| Crystal | Symmetry | System | Method | Workfunction [eV] |
|---|---|---|---|---|
| FeNi3(112) surface | I4/mmm | - | r2SCAN meta-GGA | 5.00 |
| USb | Fm-3m | (001) surface, 9.1 Å film | TM | 3.76 |
| La4Sb3S(121) surface | P2/c | - | r2SCAN meta-GGA | 3.24 |
| Ti4TaAl5(110) surface | P4/mmm | 5.9 Å film | DFT (PBEsol) | 4.16 |
| ThCo2Ni3(131) surface | Cmmm | - | r2SCAN meta-GGA | 3.93 |
| Mn2Rh2H(001) surface | Cmce | - | r2SCAN meta-GGA | 4.54 |
| Tm5Rh4Ge10(100) surface | P4/mbm | - | r2SCAN meta-GGA | 4.21 |
| YCdPb | P-62m | (10-10) surface | r2SCAN meta-GGA | 3.36 |
| V3Se4 | C2/m | (20-1) surface, ending in Se over VSe | r2SCAN meta-GGA | 4.95 |
| La6(OH)As5F(001) surface | P2/m | - | r²SCAN+D4 | 1.56 |
| Pd2HfGa(10-16) surface | P6_3/mmc | - | DFT (PBEsol) | 3.95 |
| Ir3Se8(10-11) surface | R-3 | outermost layer a half layer of Se, subsurface Ir | r2SCAN meta-GGA | 5.21 |
| HfPd4PtPb2(001) surface | I4/mmm | - | r2SCAN meta-GGA | 4.20 |
| SrNi2Si(011) surface | Pmmn | outermost layer Sr, subsurface Ni | r2SCAN meta-GGA | 3.01 |
| NiCrTe2 | P21/c | (100) surface | r²SCAN+rVV10 | 4.61 |
| BaAg2GaSn(001) surface | Imm2 | outermost layer Ba, subsurface Ga | r2SCAN meta-GGA | 1.99 |